Computed values

We ran DFT-r2SCAN on Sr2Au4ZnIn3 [P-4m2] and found that its DOS at the Fermi level (SOC included) is 0.48 per eV per atom.
When YSc2Pt3 [P4/mmm] is calculated with DFT-r2SCAN, the DOS at the Fermi level (SOC included) is 0.60 per eV per atom and the E_coh (SOC) is 5.85 eV per atom.
When NaCaPt2P2 [Pmc21] is calculated with DFT-r2SCAN, the DOS at the Fermi level (SOC included) is 0.31 per eV per atom and the E_coh (SOC) is 4.34 eV per atom.
We ran DFT-r2SCAN on FePtAl2 [P4/mmm] and found that its DOS at the Fermi level (SOC included) is 0.28 per eV per atom and its E_coh (SOC) is 4.88 eV per atom.